Simulation summary

[r2SCAN+rVV10] Y8C3O (R-3m, No. 166): real part of the dielectric constant at a wavelength of 633 nm = 0.78, Im(ε) at 633 nm = 8.2
[r2SCAN] intermetallic Ba2RhAgIn6 (P-3m1, No. 164): real part of the dielectric constant at a wavelength of 633 nm = -2.5, Im(ε) at 633 nm = 15
[r2SCAN] Au3Sn2Ge2 (C2/m): real part of the dielectric constant at a wavelength of 633 nm = -22, Im(ε) at 633 nm = 26
[r2SCAN] intermetallic Y2FeAu (P4/mmm, No. 123): real part of the dielectric constant at a wavelength of 633 nm = -3.3, Im(ε) at 633 nm = 9.2
[r2SCAN] intermetallic Hf2AgAu (P4mm, No. 99): real part of the dielectric constant at a wavelength of 633 nm = 8.0, Im(ε) at 633 nm = 21
[r2SCAN] strontium palladium copper silicide (Sr2Pd6CuSi) (C2/m, No. 12): real part of the dielectric constant at a wavelength of 633 nm = 0.22, Im(ε) at 633 nm = 20
[r2SCAN] intermetallic Sc4Zn3Sn (R-3m, No. 166): real part of the dielectric constant at a wavelength of 633 nm = -0.32, Im(ε) at 633 nm = 19
[r2SCAN] intermetallic Sr2Au7Ga2 (C2/m, No. 12): real part of the dielectric constant at a wavelength of 633 nm = -11, Im(ε) at 633 nm = 10
[r2SCAN] intermetallic Y2Rh2Zn (Immm, No. 71): real part of the dielectric constant at a wavelength of 633 nm = 1.3, Im(ε) at 633 nm = 15
[r2SCAN] Nb4Au2CN (P-3m1): real part of the dielectric constant at a wavelength of 633 nm = 4.1, Im(ε) at 633 nm = 24
[r2SCAN] intermetallic FeNi (Pmmn, No. 59): real part of the dielectric constant at a wavelength of 633 nm = -5.3, Im(ε) at 633 nm = 23
[r2SCAN] barium zinc silicide (Ba2Zn3Si) (Fmmm, No. 69): real part of the dielectric constant at a wavelength of 633 nm = -4.9, Im(ε) at 633 nm = 12
[r2SCAN] NiPS (Pmn2_1, No. 31): real part of the dielectric constant at a wavelength of 633 nm = 7.5, Im(ε) at 633 nm = 9.8
[r2SCAN] barium calcium aluminum germanide (BaCa2Al2Ge2) (Immm, No. 71): real part of the dielectric constant at a wavelength of 633 nm = 11, Im(ε) at 633 nm = 12
[r2SCAN+rVV10] intermetallic AgAuBi6 (R-3, No. 148): real part of the dielectric constant at a wavelength of 633 nm = -20, Im(ε) at 633 nm = 27
[r2SCAN] yttrium rhodium germanide (Y6Rh2Ge) (Immm, No. 71): real part of the dielectric constant at a wavelength of 633 nm = 2.0, Im(ε) at 633 nm = 19
[r2SCAN] yttrium magnesium ruthenium boride (Y2MgRu5B2) (P4/mbm, No. 127): real part of the dielectric constant at a wavelength of 633 nm = -7.3, Im(ε) at 633 nm = 14
[r2SCAN] intermetallic GaSn (Cmcm, No. 63): real part of the dielectric constant at a wavelength of 633 nm = -35, Im(ε) at 633 nm = 27
[r2SCAN] Pd2AsO6 (P4_2/mnm, No. 136): real part of the dielectric constant at a wavelength of 633 nm = 3.7, Im(ε) at 633 nm = 4.1
[r2SCAN] NbPd3Pt4 (I4/mmm): real part of the dielectric constant at a wavelength of 633 nm = -10, Im(ε) at 633 nm = 32
[r2SCAN] Hf4Al2CN (P-3m1): real part of the dielectric constant at a wavelength of 633 nm = 4.2, Im(ε) at 633 nm = 15
[r2SCAN] intermetallic Y2Cu4AgGa3 (P-4m2, No. 115): real part of the dielectric constant at a wavelength of 633 nm = -12, Im(ε) at 633 nm = 7.1
[r2SCAN] calcium copper arsenide (CaCuAs2) (Pnma, No. 62): real part of the dielectric constant at a wavelength of 633 nm = 4.5, Im(ε) at 633 nm = 6.2
[r2SCAN] Ti2CSb (R-3m, No. 166): real part of the dielectric constant at a wavelength of 633 nm = -3.8, Im(ε) at 633 nm = 20
[r2SCAN] zinc antimonide (Zn6Sb) (P4/mmm, No. 123): real part of the dielectric constant at a wavelength of 633 nm = -24, Im(ε) at 633 nm = 18
[r2SCAN] intermetallic Mg3Zn8Ga (R3m, No. 160): real part of the dielectric constant at a wavelength of 633 nm = -36, Im(ε) at 633 nm = 30
[r2SCAN] calcium gold indium germanide (Ca2Au4InGe3) (P-4m2, No. 115): real part of the dielectric constant at a wavelength of 633 nm = -4.0, Im(ε) at 633 nm = 11
[r2SCAN] intermetallic TiFeAl2 (F-43m, No. 216): real part of the dielectric constant at a wavelength of 633 nm = 2.8, Im(ε) at 633 nm = 24
[r2SCAN] intermetallic SmAuPb (P6_3/mmc, No. 194): real part of the dielectric constant at a wavelength of 633 nm = -1.1, Im(ε) at 633 nm = 19
[r2SCAN] manganese aluminum silicide (Mn6AlSi) (P4/mmm, No. 123): real part of the dielectric constant at a wavelength of 633 nm = 1.2, Im(ε) at 633 nm = 22
[r2SCAN] Mn (I4/mmm): real part of the dielectric constant at a wavelength of 633 nm = 3.5, Im(ε) at 633 nm = 8.1
[r2SCAN+rVV10] CaSbSe2F (P4/nmm, No. 129): real part of the dielectric constant at a wavelength of 633 nm = -3.0, Im(ε) at 633 nm = 7.6